Simulation summary

With PBEsol, we obtain for the Co-Ir compound CoIr3 (I4/mmm) an atomic volume of 13.2 A^3/atom.